NH<sub>4</sub>BAsO<sub>4</sub>F (space group Cc) was studied in r2SCAN+rVV10, where its nitrogen 2p occupation number per atom equals 4.2, its occupied N 2p band center relative to the valence band maximum equals -5.82 eV, its hydrogen 1s occupation number per atom equals 0.5, its occupied H 1s band center relative to the valence band maximum equals -5.91 eV, its boron 2p occupation number per atom equals 1.0 and its occupied B 2p band center relative to the valence band maximum equals -5.34 eV.
Zr<sub>12</sub>Zn<sub>3</sub>In (space group P4/mmm) was studied in DFT (r2SCAN), where its zirconium 4d occupation number per atom equals 3.2, its occupied Zr 4d band center relative to the Fermi level equals -1.35 eV, its zinc 3d occupation number per atom equals 9.9, its occupied Zn 3d band center relative to the Fermi level equals -6.74 eV, its indium 5s occupation number per atom equals 1.1 and its occupied In 5s band center relative to the Fermi level equals -6.29 eV.
Co<sub>3</sub>(P<sub>2</sub>O<sub>7</sub>)<sub>2</sub> (space group P2<sub>1</sub>/c) was studied in r2SCAN+U, where its cobalt 3d occupation number per atom equals 6.9, its occupied Co 3d band center relative to the valence band maximum equals -4.34 eV, its phosphorus 3p occupation number per atom equals 1.1, its occupied P 3p band center relative to the valence band maximum equals -6.16 eV, its oxygen 2p occupation number per atom equals 5.0 and its occupied O 2p band center relative to the valence band maximum equals -3.80 eV.
Y<sub>2</sub>Ru<sub>2</sub>B<sub>2</sub>C (space group C2/m) was studied in DFT (r2SCAN), where its carbon 2p occupation number per atom equals 3.1 and its occupied C 2p band center relative to the Fermi level equals -4.34 eV.
TlUSeS<sub>2</sub> (space group Pmmn) was studied in r2SCAN+rVV10, where its thallium 6s occupation number per atom equals 1.9, its occupied Tl 6s band center relative to the valence band maximum equals -4.09 eV, its thallium 6p occupation number per atom equals 1.0, its uranium 6d occupation number per atom equals 2.6, its uranium 5f occupation number per atom equals 2.8 and its occupied U 5f band center relative to the valence band maximum equals -1.21 eV.
Within r2SCAN+U+rVV10, KTlMnCl<sub>4</sub> (space group P2<sub>1</sub>/m) is found to have a potassium 3p occupation number per atom of 6.0, an occupied K 3p band center relative to the valence band maximum of -11.90 eV, a thallium 6s occupation number per atom of 2.0, an occupied Tl 6s band center relative to the valence band maximum of -3.02 eV, a thallium 6p occupation number per atom of 0.7 and a manganese 3d occupation number per atom of 5.2.
Within DFT (r2SCAN), CaNiCuSi (space group R3m) is found to have a nickel 3d occupation number per atom of 9.0, an occupied Ni 3d band center relative to the Fermi level of -2.00 eV, a copper 3d occupation number per atom of 9.7, an occupied Cu 3d band center relative to the Fermi level of -3.64 eV, a silicon 3p occupation number per atom of 3.7 and an occupied Si 3p band center relative to the Fermi level of -3.43 eV.
Within DFT (r2SCAN), Sc<sub>3</sub>RhIn<sub>2</sub>GaGe<sub>2</sub> (space group Amm2) is found to have an indium 5p occupation number per atom of 2.3, an occupied In 5p band center relative to the Fermi level of -3.93 eV, a gallium 4s occupation number per atom of 1.1, an occupied Ga 4s band center relative to the Fermi level of -7.41 eV, a gallium 4p occupation number per atom of 2.3 and an occupied Ga 4p band center relative to the Fermi level of -4.03 eV.
Within r2SCAN+rVV10, Rb<sub>3</sub>CeY<sub>2</sub>S<sub>6</sub> (space group C2/m) is found to have a rubidium 4p occupation number per atom of 6.0, an occupied Rb 4p band center relative to the valence band maximum of -11.95 eV, a cerium 5d occupation number per atom of 1.7, a cerium 4f occupation number per atom of 1.2, an occupied Ce 4f band center relative to the valence band maximum of -0.30 eV and an yttrium 4d occupation number per atom of 1.7.
VIrGa (space group P-62m) was studied in DFT (r2SCAN), where its vanadium 3d occupation number per atom equals 3.8, its occupied V 3d band center relative to the Fermi level equals -2.02 eV, its iridium 5d occupation number per atom equals 7.9, its occupied Ir 5d band center relative to the Fermi level equals -3.56 eV, its gallium 4s occupation number per atom equals 1.1 and its occupied Ga 4s band center relative to the Fermi level equals -7.73 eV.
LaFeP<sub>2</sub> (space group P4/nmm) was studied in DFT (r2SCAN), where its lanthanum 5d occupation number per atom equals 2.2, its lanthanum 4f occupation number per atom equals 0.2, its occupied La 4f band center relative to the Fermi level equals -2.24 eV, its iron 3d occupation number per atom equals 6.8, its occupied Fe 3d band center relative to the Fermi level equals -2.83 eV and its phosphorus 3p occupation number per atom equals 3.6.
Ge<sub>4</sub>As<sub>2</sub>Te<sub>7</sub> (space group R-3m) was studied in r2SCAN+rVV10, where its germanium 4s occupation number per atom equals 1.9, its occupied Ge 4s band center relative to the valence band maximum equals -7.66 eV, its germanium 4p occupation number per atom equals 2.2, its occupied Ge 4p band center relative to the valence band maximum equals -4.19 eV, its arsenic 4s occupation number per atom equals 1.9 and its occupied As 4s band center relative to the valence band maximum equals -11.15 eV.